First-principles data

1. Ni<sub>4</sub>PtFe<sub>2</sub>Mn (Amm2): HSE06 density of states within about 0.4 eV of the Fermi level 0.227 states/eV per atom, spin polarisation near the Fermi level 0.02 %, largest spin moment on one atom 4.051 μB
2. WTaZr<sub>2</sub>C<sub>4</sub> (P2/m): vdW-DF-C09 density of states within about 0.4 eV of the Fermi level 0.303 states/eV per atom